First-principles data

r2SCAN+rVV10 predicts that monoclinic TmNa3I6 (space group C2) (remark: 4f levels left out) has a calculated electronic band gap of 3.85 eV. r²SCAN gives tetragonal LuSF (space group P4/nmm) a softest optical mode frequency at q = 0 (negative if unstable) of 81.74 cm-1, a relative permittivity εr (electronic contribution, averaged over directions) of 5.459 and a mean long-wavelength refractive index of 2.336. r²SCAN gives monoclinic Ag3F5 (space group C2/m) a single-crystal elastic constant C44 of 7.5 GPa, a single-crystal elastic constant C55 of 16.1 GPa, a single-crystal elastic constant C66 of 9.7 GPa, a single-crystal elastic constant C15 of -10.8 GPa, a single-crystal elastic constant C25 of -4.7 GPa and a single-crystal elastic constant C35 of -9.4 GPa. MS0 predicts that cubic AlCuAuHf (space group F-43m) (on the lattice of HfIrCuAl) has a density of states within about 0.2 eV of the Fermi energy of 0.294 states/eV per atom and an avg. Fermi velocity vF of 7.534 10⁵ m/s. r²SCAN predicts that monoclinic Al2Pd8S (space group C2/m) has a ρλ figure of merit along the worst transport axis of 27.5 ×10⁻¹⁶ Ω m². r2SCAN+rVV10 gives Pu3Br3Cl4 (space group I-43d) a saturation magnetisation μ_0M_s of 0.73 T and a spin polarization at the Fermi level of 100 %. r2SCAN+U+rVV10 gives Sr2MnBr6 (space group P21/c) a nearest-neighbour Mn–Br distance of 2.64 Å and a nearest-neighbour Sr–Br distance of 3.05 Å. r²SCAN predicts that hexagonal TiAgS2 (space group P63/mmc) has a shear modulus G of 25.4 GPa, a Young's modulus of 68.8 GPa, a negative ratio of transverse to axial strain of 0.35, a mass per unit volume of 4.74 g/cm3, a bulk modulus under hydrostatic loading of 72.1 GPa and a universal anisotropy index A^U of 7.1.